Calculated properties

optB88-vdW gives orthorhombic Si (silicon) in Cmcm a unit-cell volume (8 atoms) of 163.5 Å³ and a volume per atom of 20.43 Å³.

DFT (LDA) gives CuAl2-type dimolybdenum boride a unit-cell volume of 141.5 Å³, a number of formula units Z of 4 and a volume per atom of 11.80 Å³.

DFT-r2SCAN gives NaSc3H14P8O24 in P-1 a unit-cell volume of 575.0 Å³, a number of formula units Z of 1 and a volume per atom of 11.50 Å³.

MACE-MPA-0 (machine-learned potential) predicts that tetragonal Pb$_{2}$ZrSnO$_{6}$ in P4/mmm has a unit-cell volume (Z = 1) of 144.3 Å³.

DFT-r2SCAN gives Ti4Co3IrBi4 in P-43m a unit-cell volume (12 atoms) of 223.6 Å³.

DFT-PBEsol gives monoclinic PbZrO$_{3}$ (PZO) in P2$_{1}$/m a unit-cell volume (Z = 2) of 136.9 Å³.

DFT-PBEsol predicts that orthorhombic GeSb$_{2}$SeTe$_{3}$ in Imm2 has a unit-cell volume (14 atoms) of 420.8 Å³.

DFT-r2SCAN predicts that orthorhombic Hf$_{3}$PdC in Cmcm has a unit-cell volume (20 atoms) of 340.0 Å³.

DFT-r2SCAN gives CuMo2B3 in No. 187 a unit-cell volume (6 atoms) of 59.10 Å³.

DFT-r2SCAN predicts that monoclinic Ce$_{2}$(CN$_{2}$)$_{3}$ (cerium carbodiimide) in C2/m has a unit-cell volume of 319.4 Å³ and a number of atoms in the cell of 22.

DFT-HSE06 gives monoclinic SnSi$_{2}$Se$_{6}$ in C2/c a unit-cell volume of 1021 Å³ and a number of formula units Z of 4.

DFT (LDA) predicts that cubic Fe (iron) in Fm-3m has a unit-cell volume of 38.42 Å³ and a number of atoms in the cell of 4.